Measured properties

compound & method & unit cell volume \\
\hline
NaI (Fm-3m, 8 atoms per cell, 300 K) & experiment & 269.6 Å³, or 33.70 Å³ per atom \\